When cubic Mg2Si (magnesium silicide) (Fm-3m) is calculated with r2SCAN, the net moment per formula unit is 0.00 μB.

When CsMgMnBi2 (P42/mmc) is calculated with r2SCAN, the net moment per formula unit is 4.0 μB.